1. ordered Hf₀.₅Ti₀.₅Se₂ (P2/m, #10): HSE06 + spin-orbit coupling ratio of electrical conductivity to relaxation time along the highest-conductivity axis at 300 K without doping 0.017 ×10¹⁸ per Ω m s, ratio of electrical conductivity to relaxation time along the highest-conductivity axis at 600 K without doping 0.73 ×10¹⁸ per Ω m s, ratio of electrical conductivity to relaxation time along the highest-conductivity axis at 900 K without doping 3.3 ×10¹⁸ per Ω m s, undoped electrical conductivity normalised by relaxation time τ (second principal axis, 300 K) 0.017 ×10¹⁸ per Ω m s, undoped electrical conductivity normalised by relaxation time τ (second principal axis, 600 K) 0.71 ×10¹⁸ per Ω m s, undoped electrical conductivity normalised by relaxation time τ (second principal axis, 900 K) 3.2 ×10¹⁸ per Ω m s
2. SnZnAg₂Te₃S (Cm, #8): HSE06 + spin-orbit coupling electrical conductivity divided by relaxation time (undoped, third-best conducting axis, 300 K) 0.00027 ×10¹⁸ per Ω m s, electrical conductivity divided by relaxation time (undoped, third-best conducting axis, 600 K) 0.040 ×10¹⁸ per Ω m s, electrical conductivity divided by relaxation time (undoped, third-best conducting axis, 900 K) 0.29 ×10¹⁸ per Ω m s
3. SnCdGeAsP (P1, #1): HSE06 + spin-orbit coupling ratio of electrical conductivity to relaxation time along the highest-conductivity axis at 300 K without doping 0.84 ×10¹⁸ per Ω m s, ratio of electrical conductivity to relaxation time along the highest-conductivity axis at 600 K without doping 3.3 ×10¹⁸ per Ω m s, ratio of electrical conductivity to relaxation time along the highest-conductivity axis at 900 K without doping 6.9 ×10¹⁸ per Ω m s, undoped electrical conductivity normalised by relaxation time τ (second principal axis, 300 K) 0.53 ×10¹⁸ per Ω m s, undoped electrical conductivity normalised by relaxation time τ (second principal axis, 600 K) 2.2 ×10¹⁸ per Ω m s, undoped electrical conductivity normalised by relaxation time τ (second principal axis, 900 K) 5.2 ×10¹⁸ per Ω m s
4. MoDyB₄ (Pbam, #55): r2SCAN + spin-orbit coupling (remark: The undoped crystal's own electrons and holes change the coefficient by 10 μV/K or more up to 10¹⁸ per cm³ at 300 K, up to 10¹⁹ at 600 K and up to 10²⁰ at 900 K, and the second set's often at heavier doping and lower temperature too. Those values, of which some even have their sign reversed, hang on the gap, and on giving electrons and holes the same relaxation time. r2SCAN usually makes a gap too narrow. In the DFT code and without spin-orbit coupling, HSE06 gives these bands a gap of 0.49 eV) conductivity-to-relaxation-time ratio (undoped, a direction, 300 K) 0.017 ×10¹⁸ per Ω m s, conductivity-to-relaxation-time ratio (undoped, a direction, 600 K) 0.78 ×10¹⁸ per Ω m s, conductivity-to-relaxation-time ratio (undoped, a direction, 900 K) 3.4 ×10¹⁸ per Ω m s, relaxation-time-normalized electrical conductivity of the undoped crystal parallel to the b axis at 300 K 0.0067 ×10¹⁸ per Ω m s, relaxation-time-normalized electrical conductivity of the undoped crystal parallel to the b axis at 600 K 0.38 ×10¹⁸ per Ω m s, relaxation-time-normalized electrical conductivity of the undoped crystal parallel to the b axis at 900 K 1.9 ×10¹⁸ per Ω m s
5. AuScSi (P6̄m2, #187): HSE06 + spin-orbit coupling conductivity-to-relaxation-time ratio (undoped, a direction, 300 K) 50 ×10¹⁸ per Ω m s, conductivity-to-relaxation-time ratio (undoped, a direction, 600 K) 55 ×10¹⁸ per Ω m s, conductivity-to-relaxation-time ratio (undoped, a direction, 900 K) 62 ×10¹⁸ per Ω m s, conductivity-to-relaxation-time ratio (undoped, c direction, 300 K) 30 ×10¹⁸ per Ω m s, conductivity-to-relaxation-time ratio (undoped, c direction, 600 K) 29 ×10¹⁸ per Ω m s, conductivity-to-relaxation-time ratio (undoped, c direction, 900 K) 29 ×10¹⁸ per Ω m s
6. V2Mo2O11 (R-3m): HSE06 + spin-orbit coupling conductivity-to-relaxation-time ratio (undoped, a direction, 900 K) 0.00040 ×10¹⁸ per Ω m s, conductivity-to-relaxation-time ratio (undoped, c direction, 900 K) 0.00011 ×10¹⁸ per Ω m s
7. SnZnCu₂Te₃Se (Cm, #8): HSE06 + spin-orbit coupling ratio of electrical conductivity to relaxation time along the highest-conductivity axis at 300 K without doping 0.0059 ×10¹⁸ per Ω m s, ratio of electrical conductivity to relaxation time along the highest-conductivity axis at 600 K without doping 0.24 ×10¹⁸ per Ω m s, ratio of electrical conductivity to relaxation time along the highest-conductivity axis at 900 K without doping 1.1 ×10¹⁸ per Ω m s, undoped electrical conductivity normalised by relaxation time τ (second principal axis, 300 K) 0.0039 ×10¹⁸ per Ω m s, undoped electrical conductivity normalised by relaxation time τ (second principal axis, 600 K) 0.16 ×10¹⁸ per Ω m s, undoped electrical conductivity normalised by relaxation time τ (second principal axis, 900 K) 0.70 ×10¹⁸ per Ω m s
8. BiLa₃Te₃ (R3̄, #148): HSE06 + spin-orbit coupling undoped electrical conductivity over relaxation time at 300 K 0.00013 ×10¹⁸ per Ω m s, undoped electrical conductivity over relaxation time at 600 K 0.043 ×10¹⁸ per Ω m s, undoped electrical conductivity over relaxation time at 900 K 0.37 ×10¹⁸ per Ω m s
9. AuSb₂S₂ (P2₁/m, #11): HSE06 + spin-orbit coupling electrical conductivity divided by relaxation time (undoped, third-best conducting axis, 300 K) 7.5 ×10¹⁸ per Ω m s, electrical conductivity divided by relaxation time (undoped, third-best conducting axis, 600 K) 7.6 ×10¹⁸ per Ω m s, electrical conductivity divided by relaxation time (undoped, third-best conducting axis, 900 K) 7.8 ×10¹⁸ per Ω m s
10. ZnCu₂SiTe₂S₂ (C2, #5): r2SCAN + spin-orbit coupling (remark: The undoped crystal's own electrons and holes change the coefficient by 10 μV/K or more up to 10¹⁸ per cm³ at 900 K, and the second set's often at heavier doping and lower temperature too. Those values hang on the gap, and on giving electrons and holes the same relaxation time. r2SCAN usually makes a gap too narrow. HSE06 gives these bands a gap of 1.66 eV) ratio of electrical conductivity to relaxation time along the highest-conductivity axis at 600 K without doping 0.00022 ×10¹⁸ per Ω m s, ratio of electrical conductivity to relaxation time along the highest-conductivity axis at 900 K without doping 0.014 ×10¹⁸ per Ω m s, undoped electrical conductivity normalised by relaxation time τ (second principal axis, 600 K) 0.00020 ×10¹⁸ per Ω m s, undoped electrical conductivity normalised by relaxation time τ (second principal axis, 900 K) 0.013 ×10¹⁸ per Ω m s, electrical conductivity divided by relaxation time (undoped, third-best conducting axis, 600 K) 0.00018 ×10¹⁸ per Ω m s, electrical conductivity divided by relaxation time (undoped, third-best conducting axis, 900 K) 0.011 ×10¹⁸ per Ω m s
11. SrIr2B2 (Fddd): HSE06 + spin-orbit coupling conductivity-to-relaxation-time ratio (undoped, a direction, 300 K) 85 ×10¹⁸ per Ω m s, conductivity-to-relaxation-time ratio (undoped, a direction, 600 K) 87 ×10¹⁸ per Ω m s, conductivity-to-relaxation-time ratio (undoped, a direction, 900 K) 91 ×10¹⁸ per Ω m s, relaxation-time-normalized electrical conductivity of the undoped crystal parallel to the b axis at 300 K 140 ×10¹⁸ per Ω m s, relaxation-time-normalized electrical conductivity of the undoped crystal parallel to the b axis at 600 K 140 ×10¹⁸ per Ω m s, relaxation-time-normalized electrical conductivity of the undoped crystal parallel to the b axis at 900 K 140 ×10¹⁸ per Ω m s
12. tantalum diarsenide (TaAs₂) (C2/m, #12): HSE06 + spin-orbit coupling undoped electrical conductivity over relaxation time at 300 K 7.6 ×10¹⁸ per Ω m s, undoped electrical conductivity over relaxation time at 600 K 14 ×10¹⁸ per Ω m s, undoped electrical conductivity over relaxation time at 900 K 22 ×10¹⁸ per Ω m s